Formula, Symmetry, Theory, Cell volume per atom [Å^3/atom]
CaCuO2, Cmcm, r²SCAN+U, 12.5
SnPb2BaTe4, P2/m, r²SCAN, 36.7